Simulation summary

MoPtTi₂ [P4/mmm, No. 123]
functional: DFT-r2SCAN
electrons per atom (filled shells, Ti 3d): 2.8
band centre from the Fermi level (filled shells, Ti 3d): -2.02 eV
electrons per atom (filled shells, Mo 4d): 5.6
band centre from the Fermi level (filled shells, Mo 4d): -1.69 eV
electrons per atom (filled shells, Pt 5d): 8.8
band centre from the Fermi level (filled shells, Pt 5d): -4.41 eV

CrGe₄V₃Zr₄ [C2/m, No. 12], at p = 10 GPa
functional: DFT-r2SCAN
lowest optical phonon at the zone centre (negative if imaginary): 51.28 cm⁻¹